Computed values

We ran r2SCAN+rVV10 on ZnP$_{2}$(001) [P4$_{3}$2$_{1}$2] on ZrO$_{2}$(110) [Fm$\bar{3}$m] and found that its work of separation is 0.86 J/m², its shortest distance across is 1.99 Å and its interface dipole is 1.47 eV. We ran HSE06 hybrid DFT on monoclinic VPrO$_{3}$(10$\bar{1}$) [No. 14] (terminated by 2 O over O, from the bulk band edges) (remark: 4f levels left out) and found that its surface electron affinity is 1.9 eV. We ran PBEsol+D3 on rhombohedral Ca$_{4}$N$_{2}$HBr [No. 166] and found that its shear modulus (Hill average) is 43.33 GPa, its Young's modulus (Hill average) is 105.2 GPa, its elastic constant C11 is 143.2 GPa, its elastic constant C12 is 39.09 GPa and its elastic constant C13 is 27.77 GPa. We ran r2SCAN meta-GGA on monoclinic MgCuSi$_{2}$O$_{6}$ [No. 15] and found that its nearest neighbours (Si–O) is 1.58 Å, its nearest neighbours (Cu–O) is 1.93 Å and its nearest neighbours (Mg–O) is 1.96 Å. We ran r2SCAN+rVV10 on monoclinic SnLa$_{6}$S$_{5}$ [No. 12] and found that its bulk modulus is 77 GPa. We ran r2SCAN + spin-orbit coupling on electrons in the conduction band of monoclinic Ti$_{4}$La$_{2}$O$_{11}$ [No. 15] (remark: The electrons are so heavy that they may hop rather than move in bands, which the calculation assumes) and found that its Seebeck coefficient at 300 K (doping 1e+18 per cm³) is -743 μV/K, its Seebeck coefficient at 300 K (doping 1e+19 per cm³) is -545 μV/K and its Seebeck coefficient at 300 K (doping 1e+20 per cm³) is -347 μV/K. We ran r2SCAN meta-GGA on Heusler SnPd$_{2}$Dy(111) (terminated by a half layer of Dy over Pd) and found that its work function is 2.7 eV. We ran r2SCAN meta-GGA on orthorhombic IrTi$_{2}$Ba$_{4}$O$_{10}$ [No. 64] and found that its energy of formation is -2.9 eV per atom. We ran r2SCAN+rVV10 on Pnma YF3(010) on P42/nmc HfO2(100) and found that its work of separation is 1.28 J/m², its shortest distance across is 2.05 Å and its interface dipole is 1.21 eV. We ran r2SCAN with HSE06 band edges on a magnesium dopant on a gallium site (MgGa) in triclinic GaLu$_{5}$S$_{9}$ [No. 2] and found that its zero phonon line (electron capture at charge 0) is 2.12 eV, its relaxation energy (electron capture at charge 0) is 0.63 eV, its mean phonon energy (electron capture at charge 0) is 27 meV, its lower bound on the Huang Rhys factor (electron capture at charge 0) is 23.9, its classical barrier to nonradiative capture (electron capture at charge 0) is 0.87 eV and its emission peak if radiative (electron capture at charge 0) is 1.48 eV. When monoclinic GaTi$_{8}$Ge$_{2}$ [No. 12] is calculated with r2SCAN meta-GGA, the field gradient Vzz (Ga) is -3.95 ×10²¹ V/m², the field gradient's asymmetry (Ga) is 0.48, the quadrupole coupling size (Ga) is 16.3 MHz, the highest NQR line (Ga) is 8.48 MHz, the field gradient Vzz (Ge) is 4.24 ×10²¹ V/m² and the field gradient's asymmetry (Ge) is 0.40. We ran HSE06 hybrid DFT on rhombohedral Ni$_{4}$Ca$_{4}$Si$_{3}$Ge [No. 146] and found that its theoretical band gap is 0.0 eV. We ran r2SCAN + spin-orbit coupling on electrons in the conduction band of hexagonal SnAuTb [No. 186] (remark: The undoped crystal's own electrons and holes change the coefficient by 10 μV/K or more up to 10²¹ per cm³ at 300 K, up to 10²¹ at 600 K and up to 10²¹ at 900 K, and the second set's often at heavier doping and lower temperature too. Those values hang on the overlap, and on giving electrons and holes the same relaxation time. r2SCAN can close a real gap. In the DFT code and without spin-orbit coupling, HSE06 gives these bands no gap) and found that its Seebeck coefficient at 900 K (doping 1e+18 per cm³) is -21 μV/K, its Seebeck coefficient at 900 K (doping 1e+19 per cm³) is -21 μV/K, its Seebeck coefficient at 900 K (doping 1e+20 per cm³) is -27 μV/K and its Seebeck coefficient at 900 K (doping 1e+21 per cm³) is -57 μV/K. We ran r2SCAN+U on monoclinic MoCaO$_{3}$ [No. 14] and found that its rms displacement along one axis at 298 K (Ca) is 0.082 Å, its rms displacement along one axis at 298 K (Mo) is 0.053 Å and its rms displacement along one axis at 298 K (O) is 0.080 Å. When trigonal ordered HfSe$_{1.5}$S$_{0.5}$ [No. 164] is calculated with HSE06 + spin-orbit coupling, the undoped carriers of each sign (600 K) is 2.6e+15 per cm³ and the undoped carriers of each sign (900 K) is 1.7e+17 per cm³. We ran r2SCAN meta-GGA on hexagonal CuZr$_{6}$P$_{2}$ [No. 189] and found that its mean Bader basin volume (Zr) is 17.2 Å³, its mean Bader basin volume (Cu) is 20.0 Å³ and its mean Bader basin volume (P) is 23.7 Å³. When tetragonal Re$_{2}$V [No. 139] is calculated with HSE06 hybrid DFT, the lowest optical phonon at the zone centre (negative if imaginary) is 155.2 cm⁻¹. We ran r2SCAN meta-GGA on monoclinic Au$_{3}$Pd$_{4}$V$_{2}$ [No. 12] and found that its theoretical band gap with spin-orbit coupling is 0.00 eV. When tetragonal PdCaBN [No. 129] is calculated with r2SCAN meta-GGA, the wavelength (dip in reflectance) is 510 nm and the reflectance (dip in reflectance) is 30 %. When tetragonal SnPt$_{6}$Te$_{2}$ [No. 107] is calculated with r2SCAN meta-GGA, the unscreened plasma energy of free electrons is 2.85 eV, the least unscreened plasma energy over polarisations is 1.15 eV, the lowest plasmon is 14.46 eV, the sunlight absorbed by an opaque piece is 42 %, the daylight through a 10 nm film is 18 % and the width of hyperbolic range is 0.00 eV. When orthorhombic BiInCa [No. 62] is calculated with r2SCAN+rVV10, the states at Fermi level with spin-orbit coupling is 0.25 per eV per atom. When MgIn2Se2S2 [R-3m] is calculated with r2SCAN + spin-orbit coupling, the valence spin splitting is 0.00 meV, the valence spin splitting coefficient α is 0.00 eV Å, the conduction spin splitting is 0.00 meV and the conduction spin splitting coefficient α is 0.00 eV Å. We ran PET-MAD-S 1.6 (machine-learned potential) on SrCaF4 [P4/nmm] (2 + 2 superlattice) and found that its volume is 15 Å³ per atom. When monoclinic SnTe$_{2}$Se$_{6}$ [No. 12] is calculated with r2SCAN+rVV10 shifted to the HSE06 gap, the theoretical onset above band gap is 0.42 eV, the onset of direct absorption at 10 per μm is 1.45 eV, the direct absorption at 589 nm is 35 per μm and the efficiency of an ideal solar cell 0.5 μm thick by direct absorption is 13.9 %.